Calculations on tetragonal YScOSe2 in P4/nmm, no. 129 (for T = 600 K) with r2SCAN yield a lattice thermal conductivity (a) of 4.1 W/(m K), a lattice thermal conductivity (b) of 4.1 W/(m K) and a lattice thermal conductivity (c) of 1.0 W/(m K).
With r2SCAN, we obtain for trigonal BaLa3Al8 in P3m1, no. 156 a calculated band gap of 0.00 eV.
Calculations on tetragonal Ca2Pd in I4/mcm, no. 140 with LDA yield a density of states within about 0.2 eV of the Fermi level of 0.564 states/eV per atom.
Calculations on a hexagonal Ta4AlC3(0001)/orthorhombic Cu2MgSiS4(010) junction with r²SCAN+rVV10 yield a shortest distance across of 2.49 Å and an interface dipole of 0.56 eV.
With r2SCAN, we obtain for Na3WH8 in I-42m a calculated band gap of 1.73 eV.
Calculations on orthorhombic ScNbIr2Sb2 in Pmn21, no. 31 with r2SCAN yield a field gradient Vzz (Sc) of 1.05 ×10²¹ V/m², a field gradient's asymmetry (Sc) of 0.20, a quadrupole coupling size (Sc) of 5.58 MHz, a highest NQR line (Sc) of 1.19 MHz, a field gradient Vzz (Nb) of 1.08 ×10²¹ V/m² and a field gradient's asymmetry (Nb) of 0.76.
With PBEsol, we obtain for neutral V_In (next to 3 In and 6 Ni) in orthorhombic RhNi5In3Sn3 in Pmm2, no. 25 (pure-element reservoirs, 24-atom supercell) a formation energy of 1.97 eV.
With r2SCAN, we obtain for orthorhombic Sr4Sn3O10 in Pbca, no. 61 a calculated band gap of 2.95 eV.
Calculations on monoclinic CdSnAsP in Cc, no. 9 with r²SCAN+rVV10 yield a highest phonon frequency of 346 cm-1, a highest longitudinal phonon frequency at gamma of 346 cm-1, a mean phonon frequency of 172 cm-1, a Debye temperature of the mean phonon frequency of 329 K, a widest phonon gap of 40 cm-1 and a zero point energy of 31.9 meV/atom.
Calculations on MnRhGeO6 in P42nm with r²SCAN+U yield a magnetic moment of 0.22 μB per atom.
Calculations on rhombohedral CuAu6In3 in R-3, no. 148 with r2SCAN yield a volume of 18.9 Å³ per atom.
Calculations on SrMg2 Laves phase with r2SCAN yield a states at the Fermi level per eV per atom of its element (Sr 4d) of 0.97.
Calculations on tetragonal Sc4FeIr3 in I4/mmm, no. 139 with r2SCAN (remark: metallic, and in good metals electrons carry most of the heat) yield a bulk over shear modulus of 2.11, a longitudinal sound speed of 4.98 km/s, a transverse sound speed of 2.68 km/s, a mean sound speed of 3.00 km/s, a Debye temperature of 350 K and a minimum lattice thermal conductivity of 0.88 W/(m K).
With r²SCAN+SOC, we obtain for monoclinic Au5Ga2SnPb in Cm, no. 8 a calculated band gap of 0.00 eV.
With r2SCAN, we obtain for tetragonal Ti5Pd4Pt in P4/mmm, no. 123 a resistivity times mean free path along worst axis of 10.7 ×10⁻¹⁶ Ω m².
Calculations on hexagonal CePd2Zn3 in P6/mmm, no. 191 with r2SCAN yield a magnetic moment of 0.23 μB per atom.
Calculations on monoclinic MnFe3F12 in C2/c, no. 15 with r²SCAN+U yield a calculated band gap of 1.15 eV.
With HSE06, we obtain for the (001) surface of MgHgO2 in C2/c (10.7 Å film) a surface ionization energy of 6.60 eV.
With r²SCAN+rVV10, we obtain for rhombohedral SnGe4Te4Se in R3m, no. 160 a calculated least direct gap of 0.68 eV and a calculated band gap with spin-orbit coupling of 0.49 eV.
Calculations on monoclinic Li4Ni3Sb(PO4)4 in Pm, no. 6 with r²SCAN+U yield a volume of 10.7 Å³ per atom.
Calculations on orthorhombic Ni3Ir in Pnma, no. 62 with r2SCAN yield a resistivity times mean free path along worst axis of 16.6 ×10⁻¹⁶ Ω m² and a spin polarisation of current of 37 %.
With r²SCAN and HSE06, we obtain for La3CoSiS7 in P63 a largest longitudinal e of 0.91 C/m², a largest longitudinal d of 16.3 pC/N, a largest shear d of 19.5 pC/N, a size of hydrostatic d of 0.6 pC/N, a largest longitudinal g of 86.0 mV m/N and a largest thickness coupling k2 of 4.5 %.
With rVV10, we obtain for triclinic BiSe2S3F in P1, no. 1 (remark: without LO-TO splitting) a highest zone-center phonon of 420 cm⁻¹.
With r2SCAN, we obtain for TiW2Cr in F-43m a reflectance (450 nm) of 55 %, a reflectance (550 nm) of 57 %, a reflectance (633 nm) of 56 % and a reflectance (650 nm) of 57 %.
Calculations on monoclinic Bi2FeTiO6 in P21/c, no. 14 with r²SCAN+U shifted to the HSE06 gap yield a refractive index at 589 nm (perpendicular to the ab plane) of 2.69, a refractive index at 589 nm (along b) of 2.72 and a refractive index at 589 nm (along a) of 2.77.
With r²SCAN+rVV10, we obtain for a cubic AlAs(110)/cubic GaAs(110) junction a work of separation of 1.84 J/m², a shortest distance across of 2.45 Å and an interface dipole of -0.0979 eV.
With r2SCAN, we obtain for tetragonal V3Cr2Pd in P4/mmm, no. 123 a nearest neighbours (V–Cr) of 2.52 Å and a nearest neighbours (V–Pd) of 2.69 Å.
With r²SCAN+U, we obtain for cubic Ba4CrTa3O12 in Im-3m, no. 229 an electrons per atom (filled shells, Ba 5p) of 5.9, a band centre from the Fermi level (filled shells, Ba 5p) of -14.14 eV, an electrons per atom (filled shells, Cr 3d) of 4.1, a band centre from the Fermi level (filled shells, Cr 3d) of -4.71 eV, an electrons per atom (filled shells, Ta 5d) of 2.6 and a band centre from the Fermi level (filled shells, Ta 5d) of -6.23 eV.
With r²SCAN+D4, we obtain for triclinic AgCuZnSiTe3Se in P1, no. 1 a formation energy of -0.25 eV per atom.
Calculations on orthorhombic Sr2Rh3Ge5 in Ibam, no. 72 with r2SCAN yield a permittivity at 633 nm (ε1) of -0.80 and a permittivity at 633 nm (ε2) of 16.
Calculations on rhombohedral Rb2PbP2S6 in R-3m, no. 166 with r²SCAN+rVV10 yield an electron mass (in the ab plane) of 0.26 m_e and an electron mass (along c) of 0.095 m_e.
With r2SCAN, we obtain for tetragonal Mg8Ir in I4/mmm, no. 139 a width of hyperbolic range of 0.00 eV and a mean interband ε2 from 800 to 2500 nm of 54.